- HfO4W [Cmmm]: LDA unit cell volume 138.7 Å³, number of atoms in the cell 12
- CH7Ga3O [P-1]: r2SCAN+D3(BJ) unit cell volume (24 atoms) 345.6 Å³
- Ga4SeS5 [P1]: r2SCAN+rVV10 unit cell volume 219.4 Å³, number of formula units Z 1, volume per atom 21.94 Å³
- Ti2AgAl3 [P3m1]: r2SCAN unit cell volume (Z = 1) 100.0 Å³
- CaN4Si2Sr [P21]: r2SCAN unit cell volume 200.3 Å³, number of atoms in the cell 16
- anti-K2NiF4-type Ca4OP2: r2SCAN+rVV10 unit cell volume (14 atoms) 299.9 Å³
- Pd8Zn [I4/mmm]: r2SCAN unit cell volume (18 atoms) 265.0 Å³
- Ca2Ni3Pt [R-3m]: PBEsol unit cell volume (hexagonal axes, Z = 3) 280.7 Å³, volume per atom 15.60 Å³
- FeSc5Se6 [P-31m]: HSE06 (remark: not the ground state) unit cell volume (12 atoms) 242.2 Å³
- Ag3Pt2Y [Imm2]: MACE-MPA-0 (machine-learned potential) unit cell volume (12 atoms) 227.3 Å³
- Mo2Tc [I4/mmm]: r2SCAN unit cell volume 91.38 Å³, number of formula units Z 2
- FrO2Pd [Cmcm]: HISS unit cell volume 399.7 Å³, number of atoms in the cell 16
- NW [P63mc]: MACE-MPA-0 (machine-learned potential) unit cell volume 48.11 Å³, number of atoms in the cell 4
- Au4MnTe4 [I-42m]: r2SCAN unit cell volume 496.3 Å³, number of formula units Z 2
- orthorhombic Cl2Pb: r2SCAN+rVV10 unit cell volume (12 atoms) 309.5 Å³
- In4GaAs5 [I-4]: MACE-MPA-0 (machine-learned potential) unit cell volume 569.9 Å³, number of formula units Z 2
- Cl5CsSn2 [I4/mcm]: r2SCAN+rVV10 unit cell volume (32 atoms) 960.6 Å³
- As3NbNi2 [C2/m]: r2SCAN+rVV10 unit cell volume 372.2 Å³, number of atoms in the cell 24, volume per atom 15.51 Å³
- C2SeTiZr4 [P-6m2]: r2SCAN+rVV10 unit cell volume (Z = 1) 135.4 Å³
- BCCs [P63/mmc]: r2SCAN unit cell volume (6 atoms) 91.06 Å³
- K3RbS2 [R3m]: r2SCAN unit cell volume (hexagonal axes) 637.4 Å³, number of atoms in the cell 18
- Sc6Au5Ag [Cmmm]: r2SCAN unit cell volume 467.3 Å³, number of formula units Z 2
- AlBP2 [R3m]: PBEsol unit cell volume (hexagonal axes, 12 atoms) 190.0 Å³
- WMoPt2 [Cmmm]: MS2 unit cell volume 119.9 Å³, number of formula units Z 2
- InSiTe4TlZn [I222]: PBEsol unit cell volume 457.2 Å³, number of formula units Z 2, volume per atom 28.58 Å³
- Hg7S5Se2 [I-4m2]: PET-MAD-S 1.6+D3(BJ) (machine-learned potential) unit cell volume (Z = 2) 747.5 Å³
- Ag2MgSiSe4 [I-42m]: HSE06 unit cell volume (16 atoms) 405.4 Å³
- Ge3W2 [I4/mmm]: r2SCAN+SOC unit cell volume (Z = 2) 151.3 Å³
- Ce5NiPb3 [P63/mcm]: r2SCAN unit cell volume (18 atoms) 547.4 Å³
- Al3As4In [P3m1]: HISS unit cell volume (8 atoms) 191.2 Å³
- HgS [P3121]: BLYP unit cell volume 136.5 Å³, number of atoms in the cell 6, volume per atom 22.74 Å³
- Mg3S5Zn2 [Immm]: PBE+D3(BJ) unit cell volume 336.8 Å³, number of formula units Z 2